Computed values

crystal & functional & atoms swapped into the seed [%] \\
\hline
Pd on Pd(100), at 325 K and 0.02 ML/s & PBE hop and exchange barriers with kinetic Monte Carlo & 0.0 \\